## SrTeSe2 (P-421m)
G0W0 with spin-orbit coupling results
computed energy gap: 1.87 eV

## Ag2Si3O7 (Cmc21)
r2SCAN meta-GGA results
computed energy gap: 1.83 eV

## AlIr2Ti (I4/mmm)
r2SCAN meta-GGA results
computed energy gap: 0.00 eV

## SrAm3V4O16 (P-4m2)
r2SCAN meta-GGA results
computed energy gap: 0.00 eV

## AlN, sheared by +0.75% between the [0001] and [1-100] axes
MS1 results
computed energy gap: 4.81 eV
experimental value: unstrained AlN (wurtzite, P63mc): band gap = 5.9 eV (300 K)

## Br6Li2Ru (P-31m)
HSE06 hybrid DFT results
computed energy gap: 1.50 eV

## C2Hf3Sn2Zr (P3m1)
HSE06 hybrid DFT results
computed energy gap: 0.00 eV

## CsI4In (P21/c)
HSEsol results
computed energy gap: 3.18 eV